First-principles data

## Ba3SiN3 [R-3]
BLYP results
remark: doubtful: it includes the strain energy of another functional's geometry
heat of formation: -0.7 eV atom⁻¹

## ThGeO4 [I41/amd]
r²SCAN+rVV10 results
heat of formation: -3.1 eV atom⁻¹

## MnCoPd2Ge8 [I4mm]
HSE06 results
remark: not the ground state; doubtful: it includes the strain energy of another functional's geometry
heat of formation: 0.1 eV atom⁻¹

## Ba3HoPu2O9 [P-3m1]
r2SCAN results
heat of formation: -3.3 eV atom⁻¹

## Lu2Ge2O7 [C2/m]
r²SCAN+D3(BJ) results
heat of formation: -2.8 eV atom⁻¹

## Cd3Hg2ZnTe6 [P3m1]
MACE-MPA-0 (machine-learned potential) results
heat of formation: -0.4 eV atom⁻¹

## EuFe2B6 [Immm]
r2SCAN results
heat of formation: -0.4 eV atom⁻¹

## tetragonal Nb5Ge3
MACE-MPA-0 (a learned potential that was trained on PBE), at its own relaxed structure and not DFT's results
heat of formation: -0.5 eV atom⁻¹

## yellow-phase CsSnI3 [Pnma]
HSE06+D3 results
heat of formation: -1.1 eV atom⁻¹

## Ge2TeSe [R-3m]
r2SCAN results
heat of formation: -0.1 eV atom⁻¹

## BaMo(PO4)2 [P-1]
r²SCAN+U results
heat of formation: -2.7 eV atom⁻¹

## CdSiN2 [I-4m2]
PBEsol results
heat of formation: 0.5 eV atom⁻¹